DFT results

crystal, symmetry, system, theory, remark, result, experimental value
AlAs, -, "Zr interstitial migration, 1+ charge state, unpaired electrons: 3", RPA+ on HSE06's orbitals, "If the spin changes on the way, to 1 unpaired electrons, the barrier in r2SCAN could be as low as 1.82 eV", migration barrier (in all three dimensions) 2.39 eV, -
Rb2PtSe2, Immm, at 600 K, r2SCAN+rVV10, -, lattice thermal conductivity (a) 2.4 W/(m K); lattice thermal conductivity (b) 0.71 W/(m K); lattice thermal conductivity (c) 0.79 W/(m K), -
Ti2Co, I4/mcm, on the lattice of Zr2Co, PBEsol, -, lowest optical phonon at the zone centre (negative if imaginary) -66.82 cm⁻¹, -
AcFBrI, -, "substitutional Cl on the F site in a sheet, 1 in every 9 substituted", HISS, -, calculated widest gap near the Fermi level 5.171 eV; calculated gap between filled and empty levels 5.171 eV, -
orthorhombic AgScSbS4, Imma, -, r2SCAN, -, resistivity times mean free path along worst axis 49.7 ×10⁻¹⁶ Ω m², -
cubic CaLaZnAl, F-43m, -, r2SCAN, -, interband ε2 (0.5 eV) 64; interband ε2 (0.75 eV) 41; interband ε2 (1 eV) 16; interband ε2 (1.25 eV) 14; interband ε2 (1.5 eV) 19; interband ε2 (2 eV) 28, -
trigonal NbV3C2As2, P3m1, -, r2SCAN, -, colour CIELAB (L*) 78; colour CIELAB (a*) -1; colour CIELAB (b*) 10; colour CIELAB (C*) 10, -
triclinic C12H22O4Pb, P-1, -, r2SCAN+rVV10, -, elastic constant (C24) -0.1 GPa; elastic constant (C25) -0.5 GPa; elastic constant (C26) 0.6 GPa; elastic constant (C34) -2.5 GPa; elastic constant (C35) -0.9 GPa; elastic constant (C36) -0.7 GPa, -
hexagonal LuCo3B2, P6/mmm, -, rVV10, -, longitudinal speed of sound 6.33 km/s; transverse speed of sound 3.65 km/s; Debye temperature 545 K, "Debye temperature 476 K (calorimetric, specific heat)"
Cs2UO2Cl4, C2/m, -, r2SCAN+rVV10, -, mean on site force constant (Cs) 29 N/m; mean on site force constant (U) 710 N/m; mean on site force constant (O) 249 N/m; mean on site force constant (Cl) 58 N/m, -
monoclinic BiSbI6, C2, -, r2SCAN+rVV10, -, energy above hull 2 meV/atom; cohesive energy 2.20 eV/atom; density 5.36 g/cm³; formation energy with spin-orbit coupling -0.391 eV/atom, -
monoclinic Sr3PdZn, P2_1/m, -, r2SCAN, -, field gradient Vzz (Pd) 4.91 ×10²¹ V/m²; field gradient's asymmetry (Pd) 0.88; quadrupole coupling size (Pd) 78.3 MHz; highest NQR line (Pd) 21.1 MHz; field gradient Vzz (Zn) -4.08 ×10²¹ V/m²; field gradient's asymmetry (Zn) 0.04, -